First-principles data

[PET-OMat-S (machine-learned potential)] ordered SnS₀.₈Se₀.₂ (I4/m): unit-cell volume = 511.0 Å³, number of atoms in the cell = 20, volume per atom = 25.55 Å³
[LDA] zinc-blende CdTe (F-43m): unit-cell volume = 260.8 Å³, number of formula units Z = 4
[PBE+D3] α-quartz SiO₂: unit cell volume (9 atoms) = 112.4 Å³, volume per atom = 12.49 Å³
[PET-OMat-S (machine-learned potential)] NbMoAs₄ (niobium molybdenum arsenide) (P2/m): cell volume V (Z = 2) = 214.4 Å³, volume per atom = 17.86 Å³